HSE run on monoclinic Sr₆Y₂Al₄O₁₅ (strontium yttrium aluminum oxide) [C2], (001) facet, terminated by a half-occupied layer of Sr, with O beneath, from the bulk band edges finished: E_vac − E_CBM = -1.09 eV
r²SCAN+rVV10 with HSE06 band edges run on BiSb3Te6 [Cm], interstitial Te, in the growth that favours it most finished: formation energy at the VBM for charge state +4 = 1.95 eV, formation energy at the VBM for charge state +3 = 2.27 eV, formation energy at the VBM for charge state +2 = 2.12 eV, formation energy at the VBM for charge state +1 = 2.34 eV, formation energy at the VBM for charge state 0 = 2.53 eV, formation energy at the VBM for charge state -2 = 4.00 eV